Calculated properties

Calculations on Zn0.8Al0.2Ox glass with DFT (r2SCAN) (remark: a learned potential made the glass) yield a zero-frequency dielectric constant of 10.843. Calculations on Hf0.53Lu0.47O1.77 glass with DFT (r2SCAN) (remark: a learned potential made the glass) yield a zero-frequency dielectric constant of 17.015. Calculations on silicon boron oxynitride glass (Si0.88B0.12O0.277N1.109) with DFT (r2SCAN) (remark: a learned potential made the glass) yield a zero-frequency dielectric constant of 7.807. Calculations on Ta0.57La0.35Ti0.08O2.11 glass with DFT (r2SCAN) (remark: a learned potential made the glass) yield a zero-frequency dielectric constant of 22.969. Calculations on Si0.37Te0.34Ge0.29 glass with DFT (r2SCAN) (remark: a learned potential made the glass) yield a zero-frequency dielectric constant of 19.207. With DFT (r2SCAN), we obtain for Si0.46Sr0.38Al0.16O1.54 glass (remark: a learned potential made the glass) a zero-frequency dielectric constant of 8.589. Calculations on Nb0.72Ge0.14Zr0.14O2.36 glass with DFT (r2SCAN) (remark: a learned potential made the glass) yield a zero-frequency dielectric constant of 21.239. With DFT (r2SCAN), we obtain for In0.58Ga0.19Sn0.16Ge0.07O1.61 glass (remark: a learned potential made the glass) a zero-frequency dielectric constant of 14.502. With DFT (r2SCAN), we obtain for SiBNH glass (atomic ratio Si:B:N:H = 16:18:36:30, mass density 2.051 g cm⁻³) (remark: a learned potential made the glass) a zero-frequency dielectric constant of 5.60. Calculations on Ge0.39Te0.35As0.26 glass with DFT (r2SCAN) (remark: a learned potential made the glass) yield a zero-frequency dielectric constant of 22.001. Calculations on Zn0.56In0.28Sn0.11Al0.05O1.28 glass with DFT (r2SCAN) (remark: a learned potential made the glass) yield a zero-frequency dielectric constant of 14.8. Calculations on HfSiZrOx glass (Hf:Si:Zr = 75:17:8) with DFT (r2SCAN) (remark: a learned potential made the glass) yield a zero-frequency dielectric constant of 16.449. With DFT (r2SCAN), we obtain for amorphous Si54Al22B17P7 oxide (remark: a learned potential made the glass) a zero-frequency dielectric constant of 4.145. Calculations on Al0.46Hf0.27Ti0.27O1.77 glass with DFT (r2SCAN) (remark: a learned potential made the glass) yield a zero-frequency dielectric constant of 16.715. Calculations on HfSiOx glass (Hf:Si = 87:13) with DFT (r2SCAN) (remark: a learned potential made the glass) yield a zero-frequency dielectric constant of 17.300. Calculations on amorphous Zr75Lu16Y9 oxide with DFT (r2SCAN) (remark: a learned potential made the glass) yield a zero-frequency dielectric constant of 23.344. With DFT (r2SCAN), we obtain for amorphous Al62Hf26Ba12 oxide (remark: a learned potential made the glass) a zero-frequency dielectric constant of 11.509. With DFT (r2SCAN), we obtain for Se0.31As0.26Ge0.26Ga0.17 glass (remark: a learned potential made the glass) a zero-frequency dielectric constant of 19.373. Calculations on amorphous Si55Al31Zr9B5 oxynitride with 46% N with DFT (r2SCAN) (remark: a learned potential made the glass) yield a zero-frequency dielectric constant of 8.746.